Simulation summary

When orthorhombic CoCs2O3 (001) (Cmce) (outermost layer half a plane of O, subsurface Co, from the bulk band edges) is calculated with r2SCAN+U, the surface EA is 2.7 eV.
We ran r2SCAN+U on triclinic AgFeO7V2 (010) (P-1) (outermost layer O, subsurface AgFeO2, O and O, from the bulk band edges) and found that its surface EA is 4.6 eV.